Computed values

According to DFT (r2SCAN), chalcopyrite silver gallium telluride has a unit-cell volume of 491.2 Å³ and a number of formula units Z of 4.
At the r2SCAN+rVV10 level, Se2S [P2/c] shows a unit cell volume of 162.2 Å³, a number of formula units Z of 2 and a volume per atom of 27.04 Å³.
According to LAK, Mg2Si [Fm-3m] has a unit cell volume (Z = 4) of 251.8 Å³.
At the vdW-DF-cx level, LaBaS2F [P4/nmm] shows a unit cell volume of 253.0 Å³, a number of atoms in the cell of 10 and a volume per atom of 25.30 Å³.
At the BEEF-vdW level, Pb4SSe2Te [P2/m] shows a conventional cell volume of 252.4 Å³ and a number of formula units Z of 1.
According to DFT-PBEsol, Si2GeN4 [P21/m] has a cell volume V (14 atoms) of 155.1 Å³.
At the PET-OMat-S (machine-learned potential) level, IrMgSr2O6 [Fm-3m] shows a unit cell volume of 506.6 Å³ and a number of atoms in the cell of 40.
At the DFT (r2SCAN) level, Ir9Rh3Fe4 [Pm-3n] shows a unit cell volume of 438.1 Å³ and a number of formula units Z of 2.
At the SCAN+rVV10 level, TiIrSi [P-62m] shows a unit-cell volume (9 atoms) of 127.0 Å³.
At the PBE+U level, KNb2VO7 [Pmc21] shows a cell volume V of 304.5 Å³ and a number of formula units Z of 2.
At the DFT (r2SCAN) level, In2Au8Cu3 [Cmmm] shows a unit cell volume (26 atoms) of 482.0 Å³.
According to DFT (r2SCAN), Rh6Zn3Al2Ga [Cmmm] has a unit cell volume of 318.2 Å³ and a number of formula units Z of 2.
According to HISS, zinc-blende manganese mononitride [F-43m] has a volume of the unit cell of 77.95 Å³ and a number of formula units Z of 4.
At the PET-OMat-S (machine-learned potential) level, Ag4NBr [P-43m] shows a unit cell volume (Z = 1) of 148.7 Å³.
At the DFT-PBEsol level, ordered Mg0.25Cd0.75S [P-43m] shows a unit cell volume (8 atoms) of 193.6 Å³.
According to optB86b-vdW, (H3O)Cl·H2O [Pm] has a cell volume of 85.04 Å³, a number of atoms in the cell of 8 and a volume per atom of 10.63 Å³.